Computed values

Q: What does r²SCAN give for KLi3ThO4 in P2_1/m?
A: The conventional cell volume is 223.4 Å³ and the number of formula units Z is 2.

Task: estimate the AM05 result for MgHg2Zn2O5 in C2/m.
Answer: cell volume 231.1 Å³ and number of formula units Z 2

Task: estimate the LDA result for YGaAl3N5 in Imm2.
Answer: volume of the conventional unit cell 233.6 Å³ and number of atoms in the cell 20

Task: estimate the PBE result for ScAlN2 in P4/mmm.
Answer: volume of the conventional unit cell (4 atoms) 40.82 Å³ and volume per atom 10.20 Å³

Task: estimate the PET-OMat-S (machine-learned potential) result for Pd3Ge in Fm-3m.
Answer: unit cell volume 243.3 Å³, number of atoms in the cell 16 and volume per atom 15.20 Å³

Q: What does PBE give for Pr3Ni2Au6Ge3 in Pnnm?
A: The unit cell volume (28 atoms) is 561.1 Å³.

Q: What does PBE give for LiSc3Mg3Si2 in P-62m?
A: The volume of the conventional unit cell is 175.0 Å³, the number of formula units Z is 1 and the volume per atom is 19.44 Å³.

Q: What does PBEsol give for UCoGa5 in P4/mmm?
A: The cell volume is 115.1 Å³, the number of formula units Z is 1 and the volume per atom is 16.45 Å³.

Task: estimate the r²SCAN result for Fe7Al in I4/mmm.
Answer: volume of the conventional unit cell 189.8 Å³ and number of formula units Z 2

Task: estimate the PET-MAD-S 1.6 (machine-learned potential) result for Mg3Zn3S4Se2 in P3m1.
Answer: cell volume 266.8 Å³ and number of atoms in the cell 12

Task: estimate the r²SCAN result for HfNbInC in P6_3mc.
Answer: unit-cell volume 132.5 Å³, number of atoms in the cell 8 and volume per atom 16.56 Å³

Q: What does HSE06 give for GaAl4N5 in I-4?
A: The cell volume is 211.7 Å³ and the number of formula units Z is 2.